DFT results

- hcp Cd: BEEF-vdW unit-cell volume (2 atoms) 47.48 Å³
- rock-salt TaC (Fm-3m): PBEsol unit-cell volume (Z = 4) 87.74 Å³, volume per atom 10.97 Å³